Calculated properties

According to DFT-PBEsol, orthorhombic La2N4W (Fddd, #70) has a v_t (polycrystal) of 2.204 km s⁻¹ and a θ_D from the mean sound velocity of 289.8 K. At the r2SCAN+SOC level, tetragonal ordered AlAs0.5P0.5 (P-4m2, #115) shows an undoped Seebeck coefficient at 900 K in the density-of-states scattering model of -802 uV/K.